Calculated properties

SrMgInGe2 (I-4m2) | DFT (r2SCAN) | unit cell volume (10 atoms): 242.0 Å³
Cu2Nb (P6/mmm) | MS-PBEl | volume of the unit cell: 40.48 Å³ | number of atoms in the cell: 3 | volume per atom: 13.49 Å³
Cs2LiYH6 (Fm-3m) | r2SCAN+rVV10 | volume of the unit cell (40 atoms): 710.4 Å³ | volume per atom: 17.76 Å³
Heusler Co2FeSn (Fm-3m) | DFT (r2SCAN) | unit-cell volume: 211.8 Å³ | number of formula units Z: 4